First-principles data

AlSe (#194) was studied in optB86b-vdW, where its cell volume V equals 201.0 Å³ and its number of atoms in the cell equals 8.

Zn₄Se₂STe (#25) was studied in DFT (PBE), where its cell volume V equals 192.4 Å³ and its number of formula units Z equals 1.

Within DFT (PBE), ordered Hf₀.₁₂₅Ti₀.₈₇₅Si₀.₈₇₅Ge₀.₁₂₅ (#6) is found to have a cell volume V of 247.0 Å³ and a number of atoms in the cell of 16.

L12 Pd₃Pt was studied in DFT (r2SCAN), where its cell volume V (4 atoms) equals 59.85 Å³.

Within DFT (r2SCAN), Al₇P₂As₃Sb₂ (#160) is found to have a cell volume V (hexagonal axes, Z = 3) of 1005 Å³.

ordered Mg₀.₇₅Zn₀.₂₅O (#221) was studied in DFT (r2SCAN), where its cell volume V equals 74.98 Å³, its number of atoms in the cell equals 8 and its volume per atom equals 9.373 Å³.

CrAgCs₂Cl₆ (#164) was studied in r²SCAN+U+rVV10, where its cell volume V (10 atoms) equals 276.9 Å³.

Within SevenNet-l3i5 (machine-learned potential), Nb₂V₃ (#166) is found to have a cell volume V (hexagonal axes) of 230.2 Å³ and a number of atoms in the cell of 15.

D022 MoNi3 (I4/mmm) was studied in DFT (r2SCAN), where its cell volume V (8 atoms) equals 92.45 Å³ and its volume per atom equals 11.56 Å³.

C₅H₁₀Cl₃MoO₂ (#2) was studied in r²SCAN+rVV10, where its cell volume V (Z = 2) equals 494.8 Å³.

AlZn (Cm) was studied in r²SCAN+SOC, where its cell volume V equals 183.7 Å³ and its number of atoms in the cell equals 12.

W₃Ti₃C₅ (#8) was studied in DFT (PBEsol), where its cell volume V (22 atoms) equals 238.0 Å³.

NiIrSi₂ (#26) was studied in r²SCAN+SOC, where its cell volume V (Z = 2) equals 104.9 Å³.

Within r²SCAN+rVV10, BeNaRbBr₄ (#11) is found to have a cell volume V of 404.3 Å³ and a number of formula units Z of 2.

Within rVV10, Sn₅C₄Ge (#156) is found to have a cell volume V of 191.0 Å³, a number of formula units Z of 1 and a volume per atom of 19.10 Å³.

Sn₂Mn₂Ba (#139) was studied in r²SCAN-L, where its cell volume V (10 atoms) equals 260.9 Å³.